Calculated properties

According to r2SCAN+rVV10, FrAg5Cl6 in C2/m has an energy above hull of 60 meV/atom, a density of 5.44 g/cm³ and a formation energy with spin-orbit coupling of -0.881 eV/atom. According to r2SCAN+U, NpZnF$_{6}$ in Fm-3m has an energy above hull of 49 meV/atom and a density of 4.71 g/cm³. According to r²SCAN, Hg$_{2}$PbRb$_{3}$F$_{9}$ in P-3m1 has an energy above hull of 22 meV/atom, a cohesive energy of 3.26 eV/atom, a density of 5.78 g/cm³ and a formation energy with spin-orbit coupling of -2.297 eV/atom. According to r²SCAN, NaHf2N3 in Cmcm has an energy above hull of 100 meV/atom, a cohesive energy of 6.26 eV/atom, a density of 8.07 g/cm³ and a formation energy with spin-orbit coupling of -1.562 eV/atom. At the r²SCAN level, Cu$_{2}$SrF$_{8}$ in I-4 shows an energy above hull of 50 meV/atom, a cohesive energy of 3.83 eV/atom and a density of 4.27 g/cm³. At the r²SCAN level, GaSr$_{6}$N$_{5}$ in P6$_{3}$/mcm shows an energy above hull of 0.0 meV/atom, a cohesive energy of 3.89 eV/atom and a density of 4.41 g/cm³. According to r²SCAN, Si (silicon) in P222$_{1}$ has an energy above hull of 60 meV/atom, a cohesive energy of 4.61 eV/atom and a density of 2.25 g/cm³. When Si (Fd-3m) is measured, the cohesive energy is 4.73 eV per atom (298 K) and the density is 2329 kg/m³, or 2.329 g/cm³ (293 K). According to r2SCAN+rVV10, Tl$_{5}$SbSe$_{4}$ in C2/m has an energy above hull of 34 meV/atom, a cohesive energy of 2.92 eV/atom, a density of 8.06 g/cm³ and a formation energy with spin-orbit coupling of -0.334 eV/atom. At the r2SCAN+U level, ULuBa$_{2}$O$_{6}$ in Fm-3m shows an energy above hull of 16 meV/atom and a density of 7.98 g/cm³. According to r2SCAN+rVV10, ZrSe$_{2}$S in P2$_{1}$/m has an energy above hull of 0.0 meV/atom, a cohesive energy of 4.95 eV/atom and a density of 5.13 g/cm³. According to r²SCAN, FeAcN$_{3}$ in C2/m has an energy above hull of 163 meV/atom, a cohesive energy of 5.10 eV/atom, a density of 6.33 g/cm³ and a formation energy with spin-orbit coupling of -0.589 eV/atom. At the r2SCAN+U level, RbMn(PO4)2 in P-1 shows an energy above hull of 92 meV/atom and a density of 3.30 g/cm³.